DFT results

* LaYPd4Sn2 (R-3m, rhombohedral), 119Sn Mössbauer resonance: r²SCAN Sn IS vs. CaSnO3 or SnO2 1.62 mm/s, ΔE_Q(Sn) -1.04 mm/s, EFG tensor eigenvalue V_zz for Sn 12.6 ×10²¹ V/m², tin electric field gradient (EFG) asymmetry parameter 0.00
* Sr3SnBr8 (C222, orthorhombic), 119Sn Mössbauer resonance: r²SCAN+rVV10 Sn IS vs. CaSnO3 or SnO2 4.25 mm/s, ΔE_Q(Sn) -0.09 mm/s, EFG tensor eigenvalue V_zz for Sn 1.06 ×10²¹ V/m², tin electric field gradient (EFG) asymmetry parameter 0.23
* Cu2InSnS4 (I-42m, tetragonal), 119Sn Mössbauer resonance: r²SCAN Sn IS vs. CaSnO3 or SnO2 3.05 mm/s, ΔE_Q(Sn) -0.14 mm/s, EFG tensor eigenvalue V_zz for Sn 1.68 ×10²¹ V/m², tin electric field gradient (EFG) asymmetry parameter 0.00
* Sr2SnBi2 (P4/mbm), 119Sn Mössbauer spectrum: r²SCAN+rVV10 Sn IS vs. CaSnO3 or SnO2 2.70 mm/s, ΔE_Q(Sn) 1.51 mm/s, EFG tensor eigenvalue V_zz for Sn -18.2 ×10²¹ V/m², tin electric field gradient (EFG) asymmetry parameter 0.00
* USnS4 (C2/m), 119Sn Mössbauer spectrum: r²SCAN+rVV10 Sn IS vs. CaSnO3 or SnO2 3.54 mm/s, ΔE_Q(Sn) 0.15 mm/s, EFG tensor eigenvalue V_zz for Sn -1.62 ×10²¹ V/m², tin electric field gradient (EFG) asymmetry parameter 0.95
* K3Y3SnS8 (R-3m, rhombohedral), 119Sn Mössbauer resonance: r²SCAN+rVV10 Sn IS vs. CaSnO3 or SnO2 1.07 mm/s, ΔE_Q(Sn) 0.06 mm/s, EFG tensor eigenvalue V_zz for Sn -0.75 ×10²¹ V/m², tin electric field gradient (EFG) asymmetry parameter 0.00
* Ca5Sn2P6 (Pbam), 119Sn Mössbauer spectrum: r²SCAN Sn IS vs. CaSnO3 or SnO2 1.50 mm/s, ΔE_Q(Sn) 0.35 mm/s, EFG tensor eigenvalue V_zz for Sn -3.87 ×10²¹ V/m², tin electric field gradient (EFG) asymmetry parameter 0.72
* Ni8Zn2Sn (C2/m, monoclinic), 119Sn Mössbauer resonance: r²SCAN Sn IS vs. CaSnO3 or SnO2 1.30 mm/s, ΔE_Q(Sn) 0.19 mm/s, EFG tensor eigenvalue V_zz for Sn -2.09 ×10²¹ V/m², tin electric field gradient (EFG) asymmetry parameter 0.86
* Sr2Eu2SnF10 (I4/mmm, tetragonal), 119Sn Mössbauer resonance: r²SCAN Sn IS vs. CaSnO3 or SnO2 4.62 mm/s, ΔE_Q(Sn) 0.31 mm/s, EFG tensor eigenvalue V_zz for Sn -3.72 ×10²¹ V/m², tin electric field gradient (EFG) asymmetry parameter 0.00
* SrSnGe2S6 (C2/c), 119Sn Mössbauer spectrum: r²SCAN+rVV10 Sn IS vs. CaSnO3 or SnO2 3.83 mm/s, ΔE_Q(Sn) -1.12 mm/s, EFG tensor eigenvalue V_zz for Sn 12.4 ×10²¹ V/m², tin electric field gradient (EFG) asymmetry parameter 0.72
* CaSn2Bi (P4/mmm, tetragonal), 119Sn Mössbauer resonance: r²SCAN+rVV10 Sn IS vs. CaSnO3 or SnO2 2.69 mm/s, ΔE_Q(Sn) -0.99 mm/s, EFG tensor eigenvalue V_zz for Sn 11.4 ×10²¹ V/m², tin electric field gradient (EFG) asymmetry parameter 0.51
* full-Heusler YbNi2Sn, 119Sn Mössbauer resonance: r²SCAN Sn IS vs. CaSnO3 or SnO2 1.44 mm/s
* CeNi5Sn (P6_3/mmc, hexagonal), 119Sn Mössbauer resonance: r²SCAN Sn IS vs. CaSnO3 or SnO2 1.58 mm/s, ΔE_Q(Sn) 0.88 mm/s, EFG tensor eigenvalue V_zz for Sn -10.6 ×10²¹ V/m², tin electric field gradient (EFG) asymmetry parameter 0.00
* In9SnTe6 (I4/m, tetragonal), 119Sn Mössbauer resonance: r²SCAN+rVV10 Sn IS vs. CaSnO3 or SnO2 3.44 mm/s, ΔE_Q(Sn) 0.48 mm/s, EFG tensor eigenvalue V_zz for Sn -5.83 ×10²¹ V/m², tin electric field gradient (EFG) asymmetry parameter 0.00
* Ti3SnB (Pm-3m, cubic), 119Sn Mössbauer resonance: r²SCAN Sn IS vs. CaSnO3 or SnO2 1.52 mm/s, ΔE_Q(Sn) 0.00 mm/s
* ScTiSnN (P6_3mc, hexagonal), 119Sn Mössbauer resonance: r²SCAN Sn IS vs. CaSnO3 or SnO2 2.06 mm/s, ΔE_Q(Sn) 2.46 mm/s, EFG tensor eigenvalue V_zz for Sn -29.7 ×10²¹ V/m², tin electric field gradient (EFG) asymmetry parameter 0.00
* C16H16Cl2O2Sn (Cc), 119Sn Mössbauer spectrum: r²SCAN+rVV10 Sn IS vs. CaSnO3 or SnO2 1.43 mm/s, ΔE_Q(Sn) -4.23 mm/s, EFG tensor eigenvalue V_zz for Sn 50.9 ×10²¹ V/m², tin electric field gradient (EFG) asymmetry parameter 0.12
* SnMoO2 (P2/c, monoclinic), 119Sn Mössbauer resonance: r²SCAN+rVV10 Sn IS vs. CaSnO3 or SnO2 2.80 mm/s, ΔE_Q(Sn) -1.32 mm/s, EFG tensor eigenvalue V_zz for Sn 16.0 ×10²¹ V/m², tin electric field gradient (EFG) asymmetry parameter 0.07
* Ca6GaSn2 (P-62m, hexagonal), 119Sn Mössbauer resonance: r²SCAN Sn IS vs. CaSnO3 or SnO2 1.88 mm/s, ΔE_Q(Sn) -1.12 mm/s, EFG tensor eigenvalue V_zz for Sn 13.6 ×10²¹ V/m², tin electric field gradient (EFG) asymmetry parameter 0.00
* NiAs-type CuSn, 119Sn Mössbauer resonance: r²SCAN Sn IS vs. CaSnO3 or SnO2 2.10 mm/s, ΔE_Q(Sn) -0.59 mm/s, EFG tensor eigenvalue V_zz for Sn 7.11 ×10²¹ V/m², tin electric field gradient (EFG) asymmetry parameter 0.00
* In2Sn2O7 (Fd-3m, cubic), 119Sn Mössbauer resonance: r²SCAN Sn IS vs. CaSnO3 or SnO2 0.11 mm/s, ΔE_Q(Sn) -0.92 mm/s, EFG tensor eigenvalue V_zz for Sn 11.1 ×10²¹ V/m², tin electric field gradient (EFG) asymmetry parameter 0.00
* HfTiSnC (P6_3mc, hexagonal), 119Sn Mössbauer resonance: r²SCAN Sn IS vs. CaSnO3 or SnO2 2.03 mm/s, ΔE_Q(Sn) 2.40 mm/s, EFG tensor eigenvalue V_zz for Sn -29.0 ×10²¹ V/m², tin electric field gradient (EFG) asymmetry parameter 0.00
* Mn3SnO6 (Pc, monoclinic), 119Sn Mössbauer resonance: r²SCAN Sn IS vs. CaSnO3 or SnO2 0.20 mm/s, ΔE_Q(Sn) -0.46 mm/s, EFG tensor eigenvalue V_zz for Sn 5.48 ×10²¹ V/m², tin electric field gradient (EFG) asymmetry parameter 0.35
* Cs2SrSnCl6 (Fm-3m, cubic), 119Sn Mössbauer resonance: r²SCAN+rVV10 Sn IS vs. CaSnO3 or SnO2 4.44 mm/s, ΔE_Q(Sn) 0.00 mm/s
* C15H9F9Sn (P-1), 119Sn Mössbauer spectrum: r²SCAN+rVV10 Sn IS vs. CaSnO3 or SnO2 1.24 mm/s, ΔE_Q(Sn) -1.58 mm/s, EFG tensor eigenvalue V_zz for Sn 18.9 ×10²¹ V/m², tin electric field gradient (EFG) asymmetry parameter 0.15
* TlSnAsTe3 (P2_1/m, monoclinic), 119Sn Mössbauer resonance: r²SCAN+rVV10 Sn IS vs. CaSnO3 or SnO2 3.22 mm/s, ΔE_Q(Sn) -0.08 mm/s, EFG tensor eigenvalue V_zz for Sn 0.89 ×10²¹ V/m², tin electric field gradient (EFG) asymmetry parameter 0.89
* Ba4SnS5 (I4, tetragonal), 119Sn Mössbauer resonance: r²SCAN+rVV10 Sn IS vs. CaSnO3 or SnO2 3.59 mm/s, ΔE_Q(Sn) 1.74 mm/s, EFG tensor eigenvalue V_zz for Sn -21.0 ×10²¹ V/m², tin electric field gradient (EFG) asymmetry parameter 0.00
* Hf2Ni2Sn (Cmmm, orthorhombic), 119Sn Mössbauer resonance: r²SCAN Sn IS vs. CaSnO3 or SnO2 1.66 mm/s, ΔE_Q(Sn) 1.48 mm/s, EFG tensor eigenvalue V_zz for Sn -16.3 ×10²¹ V/m², tin electric field gradient (EFG) asymmetry parameter 0.80
* Ba2Au3SnGe4 (P-4m2, tetragonal), 119Sn Mössbauer resonance: r²SCAN Sn IS vs. CaSnO3 or SnO2 2.39 mm/s, ΔE_Q(Sn) 1.41 mm/s, EFG tensor eigenvalue V_zz for Sn -17.1 ×10²¹ V/m², tin electric field gradient (EFG) asymmetry parameter 0.00
* La3Au4Sn2 (C2/m, monoclinic), 119Sn Mössbauer resonance: r²SCAN Sn IS vs. CaSnO3 or SnO2 1.82 mm/s, ΔE_Q(Sn) -0.58 mm/s, EFG tensor eigenvalue V_zz for Sn 6.81 ×10²¹ V/m², tin electric field gradient (EFG) asymmetry parameter 0.45
* Ti3SnN2 (P6_3/mmc, hexagonal), 119Sn Mössbauer resonance: r²SCAN Sn IS vs. CaSnO3 or SnO2 1.96 mm/s, ΔE_Q(Sn) 2.23 mm/s, EFG tensor eigenvalue V_zz for Sn -26.9 ×10²¹ V/m², tin electric field gradient (EFG) asymmetry parameter 0.00
* SnSO4 (stannous sulfate) (P-1, triclinic), 119Sn Mössbauer resonance: r²SCAN+rVV10 Sn IS vs. CaSnO3 or SnO2 3.83 mm/s, ΔE_Q(Sn) 1.37 mm/s, EFG tensor eigenvalue V_zz for Sn -16.4 ×10²¹ V/m², tin electric field gradient (EFG) asymmetry parameter 0.15